[r2SCAN with spin–orbit coupling] C6H2O2F4 [P21/c]: Eg (r2SCAN+SOC) = 3.29 eV
[r2SCAN with spin–orbit coupling] cesium potassium palladium bromide (CsKPdBr4) [Pmmm]: Eg (r2SCAN+SOC) = 1.41 eV
[r2SCAN with spin–orbit coupling] Ge1 In1 Na1 S4 [Cmcm]: Eg (r2SCAN+SOC) = 1.86 eV
[r2SCAN with spin–orbit coupling] S2 Sb1 [C2/m]: Eg (r2SCAN+SOC) = 0.93 eV
[r2SCAN with spin–orbit coupling] O6 S2 Ti1 [P21/c]: Eg (r2SCAN+SOC) = 2.17 eV
[r2SCAN with spin–orbit coupling] As2 Ba1 Hf1 O8 [C2/m]: Eg (r2SCAN+SOC) = 4.90 eV
[r2SCAN with spin–orbit coupling] Ga3 P1 Te3 [Cm]: Eg (r2SCAN+SOC) = 0.00 eV
[r2SCAN with spin–orbit coupling] Ba1 Se1 Te1 [Cc]: Eg (r2SCAN+SOC) = 0.69 eV